[r2SCAN] triclinic NaSr3Hf2Ta3N10 [P1]: D_calc = 8.30 g/cm³, cohesive energy (E_coh) = 6.18 eV atom⁻¹
[r2SCAN+rVV10] C2/m Al2O3 (100) on Fm-3m Cu (100) (remark: this method missed its lab check): zero-frequency relative permittivity of the film's bulk crystal in the out-of-plane direction = 8.03, clamped-ion bulk permittivity of the film material in the film thickness direction = 3.01
[r2SCAN] tetragonal YBiCu2O2Se2 [P4mm] (remark: without LO-TO splitting): maximum zone-center phonon frequency (no LO-TO splitting) = 478 cm-1
[r2SCAN+rVV10] monoclinic C11H15NO2 [P21]: m_e* = 3.90 m_e
[PBEsol+DMFT] monoclinic NaTlFe2Se4 [C2], fixed NaTlFe2S4 cell: calculated energy band gap = 0.00 eV
[Stillinger-Weber (force field)] rhombohedral Cd5Hg3Se4Te4 [R3m] (remark: without LO-TO splitting): maximum zone-center phonon frequency (no LO-TO splitting) = 241 cm-1
[HSE06+SOC] monoclinic Ba2Ca3Bi4 [P21/c]: intrinsic Seebeck coefficient along the direction of highest electrical conductivity at room temperature = 335 μV K⁻¹, intrinsic Seebeck coefficient along the direction of highest electrical conductivity at 600 K = 310 μV K⁻¹, intrinsic Seebeck coefficient along the direction of highest electrical conductivity at 900 K = 245 μV K⁻¹, zero-doping Seebeck coefficient at room temperature in the second most conductive principal direction = 46 μV K⁻¹, zero-doping Seebeck coefficient at 600 K in the second most conductive principal direction = 149 μV K⁻¹, zero-doping Seebeck coefficient at 900 K in the second most conductive principal direction = 138 μV K⁻¹
[r2SCAN shifted to the HSE06 gap] triclinic CsHgPd2F8 [P-1]: calculated optical absorption onset relative to E_g = 0.06 eV, energy at which direct absorption first reaches 10 per micrometre = 0.81 eV, direct absorption coefficient at 589 nm = 0.00 per μm, ideal solar cell efficiency for a 0.5 μm thick absorber with direct absorption only = 13.2 %
[r2SCAN with spin-orbit coupling] cubic ordered In0.25Ga0.75Sb [P-43m]: r²SCAN bandgap E_g with SOC = 0.00 eV
[r2SCAN] monoclinic Co2Rh [Cm]: volume magnetization μ_0M = 1.49 T, spin polarization of the density of states at the Fermi level = -58 %
[r2SCAN] BaCaGe2 [Pnma]: N_5d(E_F) of Ba in states/(eV·Ba atom) = 0.25, N_3d(E_F) of Ca in states/(eV·Ca atom) = 0.27, N_4s(E_F) of Ge in states/(eV·Ge atom) = 0.016, N_4p(E_F) of Ge in states/(eV·Ge atom) = 0.15
[r2SCAN+rVV10] C2/c LaNbO4(010) on F-43m SiGe(110): ideal work of separation = 0.81 J m-2, minimum distance across the interface d_min = 1.74 Å, potential step due to the interface dipole = -1.65 eV
[PET-OMat-S (machine-learned potential)] Au4CuSi [P4/mmm]: average volume per atom = 18.1 Å^3/atom
[r2SCAN+rVV10] tetragonal In4SnSe4 [I-4]: average volume per atom = 30.9 Å^3/atom
[r2SCAN] tetragonal SrCu2Zn2 [I4/mmm]: interband part of Im ε(ω) at a photon energy of 3 eV = 5.7, interband part of Im ε(ω) at a photon energy of 5 eV = 2.8
[r2SCAN] SrAu11Tl [C2/m]: formation energy per atom = -0.17 eV atom⁻¹
[r2SCAN] LaTiTeO6 [P312]: formation energy per atom = -2.55 eV atom⁻¹
[r2SCAN] orthorhombic Sc4InBiO [Cmcm]: N_3d(E_F) of Sc in states/(eV·Sc atom) = 0.70, N_5s(E_F) of In in states/(eV·In atom) = 0.011, N_5p(E_F) of In in states/(eV·In atom) = 0.25, N_6s(E_F) of Bi in states/(eV·Bi atom) = 0.008, N_6p(E_F) of Bi in states/(eV·Bi atom) = 0.096, N_2p(E_F) of O in states/(eV·O atom) = 0.039
[r2SCAN+SOC] hexagonal YbCdSn [P-62m] (remark: The undoped crystal's own electrons and holes change the coefficient by 10 μV/K or more up to 10²¹ per cm³ at 300 K, up to 10²¹ at 600 K and up to 10²¹ at 900 K, and the second set's often at heavier doping and lower temperature too. Those values, of which some even have their sign reversed, hang on the overlap, and on giving electrons and holes the same relaxation time. r2SCAN can close a real gap): intrinsic thermopower at room temperature with a scattering rate proportional to the density of states = -79 μV K⁻¹, intrinsic thermopower at 600 K with a scattering rate proportional to the density of states = -115 μV K⁻¹, intrinsic thermopower at 900 K with a scattering rate proportional to the density of states = -94 μV K⁻¹
[r2SCAN+U shifted to the HSE06 gap] monoclinic BaErFe4O7 [C2] (remark: 4f levels left out): calculated optical absorption onset relative to E_g = 0.10 eV, energy at which direct absorption first reaches 10 per micrometre = 2.07 eV, ideal solar cell efficiency for a 0.5 μm thick absorber with direct absorption only = 20.2 %
[r2SCAN] LiMgPdSn-type VFeCoAl: shear elastic modulus = 125 GPa, elastic modulus (E) = 304 GPa
[r2SCAN] Nb2Ru [P-3m1]: N_4d(E_F) of Nb in states/(eV·Nb atom) = 0.39, N_4d(E_F) of Ru in states/(eV·Ru atom) = 0.31
[r2SCAN with HSE06 band edges] hexagonal SrCuAs [P63/mmc], Se_As: E(+/0) - E_VBM = 0.51 eV, E_CBM - E(+/0) = 0.03 eV
[r2SCAN+SOC] hexagonal Sr5P3F [P63/mcm]: intrinsic a-axis conductivity normalised by the relaxation time τ at 900 K = 0.0027 ×10¹⁸ per Ω m s, σ_cc/τ at zero doping and T = 900 K = 0.0086 ×10¹⁸ per Ω m s